Calculated properties

When CuAsSe in Pnma (with the lattice vectors of CuAsTe) is calculated with r²SCAN, the average nearest-neighbour interatomic distance is 2.470 Å and the average of the 4 shortest interatomic distances from the Se site is 2.515 Å.
When CuAsSe4 in C2/m (+1.8% shear strain between [100] and [010]) is calculated with GGA-PBEsol, the average nearest-neighbour interatomic distance is 2.525 Å, the minimum distance from Cu to its nearest neighbors is 2.498 Å and the first-shell Cu bond distance (max.) is 2.547 Å.
We ran r²SCAN on L12-ordered Fe3Pt (+3% (111) biaxial strain, out-of-plane dimension fixed) and found that its average nearest-neighbour interatomic distance is 2.675 Å, its minimum distance from Fe to its nearest neighbors is 2.675 Å and its first-shell Fe bond distance (max.) is 2.727 Å.
When InGa3P2Sb2 in Amm2 (on the lattice of InGa3P2As2) is calculated with r²SCAN, the average nearest-neighbour interatomic distance is 2.396 Å and the average of the 4 shortest interatomic distances from the Sb site is 2.551 Å.
We ran r²SCAN on LaPbSbO6 in P312 (on the lattice of LaSnSbO6) and found that its average nearest-neighbour interatomic distance is 2.046 Å and its average of the 6 shortest interatomic distances from the Pb site is 2.142 Å.
We ran r²SCAN+rVV10 on WAsBi in I4/mmm (with the lattice vectors of WSbBi) and found that its average nearest-neighbour interatomic distance is 2.822 Å and its average of the 9 shortest interatomic distances from the As site is 2.961 Å.
When a film with its surfaces parallel to the (010) planes of In5Ge (roughly 8 Å in thickness, outermost In sites occupied by Sn) is calculated with GGA-PBEsol, the average nearest-neighbour interatomic distance is 3.047 Å, the thickness between the outermost atoms is 5.181 Å and the distance from a substituted site to the nearest host atom in the film is 3.098 Å.
When YTi2Co3 in P4/mmm (with the lattice vectors of YHf2Co3) is calculated with GGA-PBEsol, the average nearest-neighbour interatomic distance is 2.657 Å and the average of the 8 shortest interatomic distances from the Ti site is 2.618 Å.
We ran r²SCAN on BeCd3S4 in I-42m (with the lattice vectors of BeCd3Se4) and found that its average nearest-neighbour interatomic distance is 2.403 Å and its mean distance between the S site and its first-shell neighbors is 2.250 Å.